DFT results

When Ag2CdSnS4 [Pc] is calculated with r²SCAN+rVV10 and r²SCAN (remark: signs depend on the cell's orientation), the piezoelectric strain tensor component d11 is 12.2 pC/N, the piezoelectric strain tensor component d12 is -7.3 pC/N, the piezoelectric strain tensor component d13 is -6.2 pC/N, the piezoelectric strain tensor component d15 is 2.0 pC/N, the piezoelectric strain tensor component d24 is -0.5 pC/N and the piezoelectric strain tensor component d26 is -20.7 pC/N.